PdNiPt₈ [P4/m] (+1.6% biaxial strain in the (001) plane, other dimensions held) was studied in PBEsol+DMFT, where its electronic heat capacity coefficient γ equals 49.00 mJ/(mol K²).